Computed values

VCrGe2 (P21) by DFT (r2SCAN) -> unit cell volume (16 atoms) 230.9 Å³
MoIr2Co (Cmcm) by PET-OMAD-S (machine-learned potential) -> volume of the unit cell (16 atoms) 212.0 Å³
NaAsS2 (P2_1/c) by PBE0 -> volume of the unit cell 387.5 Å³, number of atoms in the cell 16
Hf2Ta2CN3 (P-3m1) by DFT (PBEsol) -> cell volume 88.08 Å³, number of formula units Z 1, volume per atom 11.01 Å³
PbTiH4 (R-3m) by hybrid DFT (HSE06) -> volume of the conventional unit cell (hexagonal axes, Z = 3) 197.4 Å³, volume per atom 10.97 Å³
Ag2CdSiS2Te2 (Fmm2) by hybrid DFT (HSE06) -> cell volume V 861.0 Å³, number of atoms in the cell 32
Ba2MnSO6 (P4/mmm) by DFT (r2SCAN) (remark: not the ground state) -> volume of the conventional unit cell (Z = 1) 124.9 Å³
CoRuRh2 (Pmmm) by DFT (r2SCAN) -> unit cell volume (4 atoms) 52.28 Å³, volume per atom 13.07 Å³
PdNiSi4 (R-3m) by DFT (r2SCAN) -> unit cell volume (hexagonal axes, 18 atoms) 261.5 Å³, volume per atom 14.53 Å³
gallium(III) antimonide (P4_2/mnm) by DFT (r2SCAN) -> unit cell volume 243.8 Å³, number of atoms in the cell 8, volume per atom 30.48 Å³
Sc3RuGa3 (C2/m) by DFT (r2SCAN) -> unit cell volume 523.3 Å³, number of formula units Z 4, volume per atom 18.69 Å³
Gd2CuO4 (I4/mmm) by r2SCAN+U -> volume of the unit cell 178.9 Å³, number of atoms in the cell 14
SnPtTe4 (P2/m) by MACE-MPA-0 (machine-learned potential) -> conventional cell volume (6 atoms) 169.8 Å³
ZrTiPbN2 (Cmcm) by DFT (LDA) -> cell volume V 336.2 Å³, number of atoms in the cell 20, volume per atom 16.81 Å³
MnNi5Pd2 (Immm) by DFT (PBE) -> volume of the conventional unit cell (16 atoms) 198.7 Å³
wolframite-type magnesium wolframate (P2/c) by SCAN+rVV10 -> volume of the conventional unit cell 129.5 Å³, number of atoms in the cell 12, volume per atom 10.79 Å³
Mo4Ir2PtAg (Pmm2) by DFT (PBEsol) -> unit cell volume 118.7 Å³, number of atoms in the cell 8
LiFeSi2O6 pyroxene (C2/c) by SevenNet-0 (machine-learned potential) (remark: not the ground state) -> volume of the conventional unit cell 433.7 Å³, number of formula units Z 4
Mo5As2P4 (R3m) by DFT (r2SCAN) -> unit cell volume (hexagonal axes, 33 atoms) 515.1 Å³
TaO2 (P21/c) by DFT (PBEsol) -> unit cell volume 138.2 Å³, number of atoms in the cell 12
TaWRh4Ni2 (C2) by DFT (PBEsol) -> unit-cell volume 640.9 Å³, number of atoms in the cell 48, volume per atom 13.35 Å³
Y4Sn2N (I4/mmm) by DFT (PBEsol) -> conventional cell volume 340.6 Å³, number of atoms in the cell 14, volume per atom 24.33 Å³
rock-salt neptunium monosulfide by DFT (LDA) -> unit cell volume 154.4 Å³, number of atoms in the cell 8
Bi4As3Se (Pm) by r2SCAN+rVV10 -> unit cell volume (Z = 1) 221.7 Å³, volume per atom 27.71 Å³